r²SCAN run on orthorhombic Zn₂La₂O₅ (Pnma) finished: volume = 13.9 Å³/atom
r²SCAN run on orthorhombic AuNiHf (Cmcm) finished: reflectance (450 nm) = 49 %, reflectance (550 nm) = 44 %, reflectance (633 nm) = 42 %, reflectance (650 nm) = 42 %
r2SCAN with HSE06's shift run on amorphous Se₅₄Si₄₆ (remark: a learned potential made the glass; this method failed a lab check: Tauc gap, between like materials) finished: computed Tauc gap = 2.107 eV
r²SCAN run on monoclinic tellurium dioxide (C2), at T = 300 K finished: frequency below which heat is carried in 100 nm grains (50%) = 59 cm-1, frequency below which heat is carried in 100 nm grains (90%) = 342 cm-1
r²SCAN run on triclinic AuGe₂BO₆ (P-1) finished: magnetic moment = 0.00 μB/atom
r²SCAN run on NaAtO2F2 (Cmcm) finished: electrons per atom (filled shells, At 6p) = 1.9, band centre from the valence band top (filled shells, At 6p) = -4.55 eV, electrons per atom (filled shells, O 2p) = 4.9, band centre from the valence band top (filled shells, O 2p) = -1.37 eV, electrons per atom (filled shells, F 2p) = 5.6, band centre from the valence band top (filled shells, F 2p) = -3.17 eV
r²SCAN run on orthorhombic Rh₂CoCr (Pmmm) finished: nearest neighbours (Co–Rh) = 2.61 Å, nearest neighbours (Cr–Rh) = 2.62 Å
HSE06 run on triclinic C₃₀H₃₂N₂ (P-1) finished: computed least direct gap = 4.77 eV, computed band gap with spin-orbit coupling = 4.73 eV
r²SCAN run on orthorhombic AgIrLa₂ (Pnma) finished: reflectance (450 nm) = 49 %, reflectance (550 nm) = 49 %, reflectance (633 nm) = 49 %, reflectance (650 nm) = 50 %
r²SCAN run on Li2B3O4F3 (P212121), at 300 K finished: lattice thermal conductivity (c) = 1.1 W/(m K)
r²SCAN run on wurtzite zinc(II) oxide (P6₃mc), Ag–Na defect pair (Ag_Zn–Na_Zn) (remark: a level of Na_Zn may be missing) finished: binding energy (positive if they attract) (Ag_Zn(+1) + Na_Zn(-1) → Ag_Zn–Na_Zn(0)) = 0.43 eV, binding energy (positive if they attract) (Ag_Zn(0) + Na_Zn(-1) → Ag_Zn–Na_Zn(-1)) = 0.15 eV, binding energy (positive if they attract) (Ag_Zn(-1) + Na_Zn(-1) → Ag_Zn–Na_Zn(-2)) = -0.47 eV
r2SCAN with HSE06 band edges run on orthorhombic BeCdSe₂ (Pna2₁), interstitial H, in the growth limit that most favours this defect finished: formation energy with Fermi level at valence band top (charge +1) = 0.68 eV, formation energy with Fermi level at valence band top (charge -1) = 3.96 eV
HSE06 run on rhombohedral NiMgO₂ (R-3m), temperature: 300 finished: share of the heat-carrying phonons' scattering that is by four-phonon collisions at 300 K by the Boltzmann equation in HSE06 = 6.1 %, free path beyond which half of the heat is carried at 300 K by the Boltzmann equation in HSE06 = 45.3 nm
r²SCAN run on orthorhombic Pd₂Ge (Pnma) finished: plasma frequency = 4.31 eV, rms Fermi velocity = 7.44 ×10⁵ m/s, resistivity times mean free path = 20.6 ×10⁻¹⁶ Ω m², lowest plasma frequency = 3.60 eV, highest plasma frequency = 4.69 eV, resistivity times mean free path along best axis = 16.9 ×10⁻¹⁶ Ω m²
r²SCAN run on Sc4Ta2In3N3 (C2/c) finished: field gradient Vzz (Ta) = 13.0 ×10²¹ V/m², field gradient's asymmetry (Ta) = 0.32, quadrupole coupling size (Ta) = 993 MHz, highest NQR line (Ta) = 211 MHz
r²SCAN run on Sr4GaRuO8 (Cmmm) finished: elastic constant (C11) = 215 GPa, elastic constant (C12) = 87.4 GPa, elastic constant (C13) = 71.6 GPa, elastic constant (C22) = 249 GPa, elastic constant (C23) = 86.8 GPa, elastic constant (C33) = 214 GPa
r²SCAN run on monoclinic Zn₇Cd₂₄CuO₃₂ (Cm) finished: bulk modulus = 114 GPa
HSE06 run on trigonal Ca₂SrO₃ (P-3m1) finished: computed band gap = 5.00 eV
r2SCAN+rVV10 run on cubic LaPb₃(110) deposited on half-Heusler YNiSb(110) finished: shortest distance across = 2.57 Å, interface dipole = 0.35 eV
r2SCAN+rVV10 run on Mo(110)/CaTiO₃(001) (orthorhombic perovskite structure) (remark: this method failed a lab check: a work of adhesion's change between two substrates) finished: work of separation = 1.96 J/m², work of adhesion (at most twice the metal's surface energy) = 1.96 J/m², contact angle = 115 degrees
r2SCAN+U run on monoclinic V₂NaCl₆ (C2/m) finished: interband ε2 (3 eV) = 0.42, interband ε2 (5 eV) = 0.70
r²SCAN run on rhombohedral Co₄Fe (R-3m) finished: formation energy = -0.08 eV/atom
r²SCAN run on hexagonal AlInHf₄N₂ (P-6m2) finished: elastic constant (C11) = 308 GPa, elastic constant (C12) = 79.5 GPa, elastic constant (C13) = 103 GPa, elastic constant (C33) = 267 GPa, elastic constant (C44) = 115 GPa
r²SCAN run on Ru2Al3 (I4/mmm) finished: unscreened plasma energy of free electrons = 4.40 eV, least unscreened plasma energy over polarisations = 3.05 eV, lowest plasmon = 1.34 eV, width of clear window above plasmon = 0.00 eV, sunlight absorbed by an opaque piece = 53 %, daylight through a 10 nm film = 32 %
HSE06 with spin–orbit coupling run on tetragonal SnCd₂SiP₄ (I-4), CB electrons finished: Seebeck coefficient at 900 K (doping 1e+18 per cm³) = -546 μV/K, Seebeck coefficient at 900 K (doping 1e+19 per cm³) = -360 μV/K, Seebeck coefficient at 900 K (doping 1e+20 per cm³) = -220 μV/K, Seebeck coefficient at 900 K (doping 1e+21 per cm³) = -116 μV/K
r²SCAN run on VPdAu (Pmmm), +1% uniaxial strain along [001] finished: volume = 15.0 Å³/atom
HSE06 run on hexagonal zirconium digermanide (P6₂22) (remark: doubtful: it includes the strain energy of another functional's geometry) finished: formation energy = -0.56 eV/atom
r²SCAN run on tetragonal Cu₂CeSi₂ (I4/mmm) finished: interband ε2 (0.5 eV) = 60, interband ε2 (0.75 eV) = 60, interband ε2 (1 eV) = 30, interband ε2 (1.25 eV) = 23, interband ε2 (1.5 eV) = 21, interband ε2 (2 eV) = 21
HSE06 run on monoclinic MoWGeSi₃ (Cm) finished: density of states within about 0.2 eV of the Fermi level = 0.053 states/eV per atom
r²SCAN run on orthorhombic Sn₄Ga₃MgSr₂ (C222), neutral Sn vacancy (site 3 of 3), 30-atom simulation cell finished: mean outward shift of the defect site's first shell of neighbours = -0.741 Å, largest shift of a host atom = 2.287 Å
r²SCAN run on orthorhombic CdCu₂SiSe₂S₂ (Fmm2), at T = 600 K finished: median free path (heat carriers) = 41 nm, median speed (heat carriers) = 2.1 km/s, median lifetime (heat carriers) = 14 ps
r²SCAN run on SrTiCu (Cmcm) (remark: the magnetic order is undecided) finished: magnetic moment = 0.05 μB/atom